Simulation summary

At the HSE06 level, In1 O4 Ta1 (space group I41md, no. 109) shows a volume of the unit cell (Z = 4) of 295.0 Å³.
According to r²SCAN+rVV10, C16H10N4O2 (space group P-1) has a volume of the unit cell (64 atoms) of 627.2 Å³ and a volume per atom of 9.800 Å³.
According to PBEsol, As1 Lu1 O4 (space group P21/c, no. 14) has a volume of the unit cell (24 atoms) of 258.6 Å³.
According to r2SCAN, C4 O4 Sr1 (space group P4/m, no. 83) has a volume of the unit cell of 119.0 Å³ and a number of formula units Z of 1.
At the r2SCAN level, Ca2 O5 Ru1 (space group C2, no. 5) shows a volume of the unit cell of 384.0 Å³ and a number of formula units Z of 4.
At the PBEsol level, LiCuIn2Se2S2 (space group C2) shows a volume of the unit cell (Z = 2) of 370.5 Å³.
At the r²SCAN+rVV10 level, Na1 Sb1 Se1 Te1 (space group R3m, no. 160) shows a volume of the unit cell (hexagonal axes) of 337.1 Å³ and a number of atoms in the cell of 12.
At the r²SCAN+rVV10 level, Pr4 Sb1 Te3 (space group I4/mmm, no. 139) shows a volume of the unit cell of 523.0 Å³ and a number of atoms in the cell of 16.